r²SCAN shifted to the HSE06 gap with spin–orbit coupling predicts that tetragonal Ga2BeTe4 [#82] has a theoretical onset above band gap of 0.88 eV, an onset of direct absorption at 10 per μm of 2.49 eV, a direct absorption at 589 nm of 0.68 per μm and an efficiency of an ideal solar cell 0.5 μm thick by direct absorption of 13.9 %. r²SCAN+rVV10 shifted to the HSE06 gap predicts that orthorhombic ZnLaCsTe3 [#63] has a theoretical onset above band gap of 0.23 eV, an onset of direct absorption at 10 per μm of 2.92 eV, a direct absorption at 589 nm of 0.00 per μm and an efficiency of an ideal solar cell 0.5 μm thick by direct absorption of 11.5 %. r²SCAN shifted to the HSE06 gap predicts that K2Os3WO12 [Cm] has a theoretical onset above band gap of 0.15 eV, an onset of direct absorption at 10 per μm of 0.83 eV, a direct absorption at 589 nm of 37 per μm and an efficiency of an ideal solar cell 0.5 μm thick by direct absorption of 19.6 %. r²SCAN+U shifted to the HSE06 gap predicts that orthorhombic Cr2BiSbO8 [#65] has a theoretical onset above band gap of 0.54 eV, an onset of direct absorption at 10 per μm of 3.08 eV, a direct absorption at 589 nm of 0.13 per μm and an efficiency of an ideal solar cell 0.5 μm thick by direct absorption of 12.3 %. r²SCAN+rVV10 shifted to the HSE06 gap gives monoclinic TiNa2Sb2Se6 [#12] a theoretical onset above band gap of 0.06 eV, an onset of direct absorption at 10 per μm of 1.02 eV and an efficiency of an ideal solar cell 0.5 μm thick by direct absorption of 27.7 %. r²SCAN+rVV10 shifted to the HSE06 gap gives triclinic rhenium ditelluride [#2] a theoretical onset above band gap of 0.41 eV, an onset of direct absorption at 10 per μm of 1.79 eV, a direct absorption at 589 nm of 19 per μm and an efficiency of an ideal solar cell 0.5 μm thick by direct absorption of 18.9 %. r²SCAN+rVV10 shifted to the HSE06 gap predicts that monoclinic NbTlCsCl6 [#15] has a theoretical onset above band gap of 0.10 eV, an onset of direct absorption at 10 per μm of 4.16 eV, a direct absorption at 589 nm of 0.00 per μm and an efficiency of an ideal solar cell 0.5 μm thick by direct absorption of 8.9 %. r²SCAN shifted to the HSE06 gap gives Cs4Ga5Al [C2] a theoretical onset above band gap of 0.26 eV, a direct absorption at 589 nm of 33 per μm and an efficiency of an ideal solar cell 0.5 μm thick by direct absorption of 14.1 %. r²SCAN+rVV10 shifted to the HSE06 gap gives orthorhombic SnCd2As4 [#62] a theoretical onset above band gap of 0.12 eV, an onset of direct absorption at 10 per μm of 1.55 eV, a direct absorption at 589 nm of 19 per μm and an efficiency of an ideal solar cell 0.5 μm thick by direct absorption of 21.6 %. r²SCAN shifted to the HSE06 gap predicts that rhombohedral HgMgS2 [#160] has a theoretical onset above band gap of 0.03 eV, an onset of direct absorption at 10 per μm of 2.79 eV, a direct absorption at 589 nm of 4.8 per μm and an efficiency of an ideal solar cell 0.5 μm thick by direct absorption of 27.7 %. r²SCAN+rVV10 shifted to the HSE06 gap gives orthorhombic PaCuKTe3 [#63] a theoretical onset above band gap of 0.25 eV, an onset of direct absorption at 10 per μm of 3.03 eV, a direct absorption at 589 nm of 2.6 per μm and an efficiency of an ideal solar cell 0.5 μm thick by direct absorption of 17.8 %. r²SCAN shifted to the HSE06 gap predicts that monoclinic InCuAgCl6 [#5] has a theoretical onset above band gap of 0.30 eV, an onset of direct absorption at 10 per μm of 2.18 eV, a direct absorption at 589 nm of 4.6 per μm and an efficiency of an ideal solar cell 0.5 μm thick by direct absorption of 18.0 %. r²SCAN shifted to the HSE06 gap predicts that Er2CrS4 [Pca21] (remark: 4f levels left out) has a theoretical onset above band gap of 0.30 eV, an onset of direct absorption at 10 per μm of 1.78 eV, a direct absorption at 589 nm of 21 per μm and an efficiency of an ideal solar cell 0.5 μm thick by direct absorption of 25.9 %. r²SCAN+rVV10 shifted to the HSE06 gap predicts that orthorhombic diindium triselenide [#44] has a theoretical onset above band gap of 0.26 eV, an onset of direct absorption at 10 per μm of 2.95 eV, a direct absorption at 589 nm of 3.7 per μm and an efficiency of an ideal solar cell 0.5 μm thick by direct absorption of 24.2 %. r²SCAN+rVV10 shifted to the HSE06 gap predicts that monoclinic palladium diselenide [#14] has a theoretical onset above band gap of 0.43 eV, an onset of direct absorption at 10 per μm of 1.89 eV, a direct absorption at 589 nm of 20 per μm and an efficiency of an ideal solar cell 0.5 μm thick by direct absorption of 20.9 %. r²SCAN+U shifted to the HSE06 gap predicts that monoclinic MoHf2Ba3O9 [#12] has a theoretical onset above band gap of 1.93 eV, an onset of direct absorption at 10 per μm of 3.43 eV, a direct absorption at 589 nm of 0.014 per μm and an efficiency of an ideal solar cell 0.5 μm thick by direct absorption of 1.7 %.